Task: estimate the r2SCAN result for CsCl-type ScRu.
Answer: cell volume 32.56 Å³, number of formula units Z 1 and volume per atom 16.28 Å³